{"formula": "C₂₂H₁₆N₂O₁₂", "sg": "P1̄, #2", "xc": "r2SCAN+rVV10", "number of electrons in occupied 2p states per N atom": 3.5, "normalized first moment of the occupied N 2p projected density of states about the VBM [eV]": -6.78}
{"formula": "Rb2PuS3", "sg": "C2/m", "xc": "r2SCAN+rVV10", "number of electrons in occupied 4p states per Rb atom": 6.0, "normalized first moment of the occupied Rb 4p projected density of states about the VBM [eV]": -10.33, "number of electrons in occupied 6d states per Pu atom": 2.4, "number of electrons in occupied 5f states per Pu atom": 5.0, "normalized first moment of the occupied Pu 5f projected density of states about the VBM [eV]": -1.22, "number of electrons in occupied 3p states per S atom": 4.8}
{"formula": "La₂Au₃Al₄Sn intermetallic", "sg": "P4̄m2, #115", "xc": "r2SCAN meta-GGA", "number of electrons in occupied 5d states per La atom": 2.3, "DOS-weighted average of E − EF over occupied La 5d states [eV]": -2.26, "number of electrons in occupied 4f states per La atom": 0.2, "DOS-weighted average of E − EF over occupied La 4f states [eV]": -1.86, "number of electrons in occupied 5d states per Au atom": 9.5, "DOS-weighted average of E − EF over occupied Au 5d states [eV]": -5.49}
{"formula": "Mg2GaAl", "sg": "P21/m", "xc": "r2SCAN meta-GGA", "number of electrons in occupied 4s states per Ga atom": 1.4, "DOS-weighted average of E − EF over occupied Ga 4s states [eV]": -6.54, "number of electrons in occupied 4p states per Ga atom": 3.1, "DOS-weighted average of E − EF over occupied Ga 4p states [eV]": -2.73, "number of electrons in occupied 3p states per Al atom": 2.8, "DOS-weighted average of E − EF over occupied Al 3p states [eV]": -2.75}